When TiCoRhIr [Pmmm, No. 47] is calculated with DFT-r2SCAN, the rigidity modulus is 118 GPa, the elastic modulus is 304 GPa, the lateral contraction ratio ν is 0.29, the calculated density is 12.4 g/cc, the hydrostatic bulk modulus is 236 GPa and the universal elastic anisotropy (AU) is 0.79. When Ti4TaNb2 [P-1, No. 2] is calculated with DFT-r2SCAN (remark: metallic, and in good metals electrons carry most of the heat), the ratio of bulk modulus to shear modulus is 3.45, the longitudinal sound velocity vL is 5.01 km s⁻¹, the transverse wave speed cT is 2.29 km s⁻¹, the average speed of sound is 2.58 km s⁻¹, the Debye temperature is 296 K and the minimum lattice thermal conductivity is 0.79 W/mK. We ran r2SCAN with HSE06's shift on a-SnO2-Ga2O3-In2O3 (15.6 mol% Ga2O3 and 14.3 mol% In2O3, balance SnO2) (remark: a learned potential made the glass) and found that its refractive index n at λ = 633 nm is 2.048. When CdF2(110)/MoO3(100) is calculated with r2SCAN+rVV10, the work of separation W_sep is 0.373 J/m2, the shortest distance across the interface is 2.39 Å and the interface dipole potential step ΔV is 0.587 eV.